LuLaSb (space group I4/mmm, tetragonal) by r2SCAN meta-GGA → unit cell volume (Z = 4) 364.0 Å³
WCSi (space group I4mm) by DFT (PBEsol) → unit cell volume (6 atoms) 70.55 Å³
In₃AlP₂Bi₂ (space group P1, triclinic) by SevenNet-0 (machine-learned potential) → unit cell volume 494.4 Å³, number of atoms in the cell 16
RuScGe (space group P-62m, hexagonal) by DFT (PBE) → unit cell volume (Z = 3) 147.2 Å³, volume per atom 16.36 Å³
ZnLi₂Si (space group F-43m, cubic) by SevenNet-l3i5 (machine-learned potential) → unit cell volume 223.2 Å³, number of formula units Z 4, volume per atom 13.95 Å³
YSr₂SbO₆ (space group Fm-3m, cubic) by r2SCAN meta-GGA → unit cell volume 573.2 Å³, number of atoms in the cell 40
TiHfMg₂O₆ (space group R3, rhombohedral) by DFT (PBEsol) → unit cell volume (hexagonal axes, 30 atoms) 321.8 Å³
moissanite-6H (SiC) by MACE-MPA-0 (machine-learned potential) → unit cell volume (Z = 6) 126.8 Å³
ε-Ag3Sn (space group Pmmn) by r2SCAN meta-GGA → unit cell volume (8 atoms) 150.8 Å³
Ti2WSi6 (space group C222) by DFT (PBEsol) → unit cell volume (Z = 2) 244.3 Å³
Hf6W3PdAu2 (space group Cmmm) by DFT (PBEsol) → unit cell volume (Z = 2) 436.5 Å³
RbTi3N4 (space group R-3m) by r2SCAN meta-GGA → unit cell volume (hexagonal axes) 277.4 Å³, number of atoms in the cell 24
SnCd₈Mg₂₇Te₃₆ (space group Pm, monoclinic) by HSEsol → unit cell volume (Z = 1) 2397 Å³
GaAuTe₂ (space group R3m, rhombohedral) by DFT (PBE) → unit cell volume (hexagonal axes) 382.3 Å³, number of formula units Z 3, volume per atom 31.86 Å³
Al₃AgNi₄ (space group P4/mmm, tetragonal) by PET-OMat-S (machine-learned potential) → unit cell volume 100.3 Å³, number of formula units Z 1, volume per atom 12.54 Å³
CoMn2S4 (space group Fd-3m) by r2SCAN meta-GGA → unit cell volume 971.0 Å³, number of atoms in the cell 56, volume per atom 17.34 Å³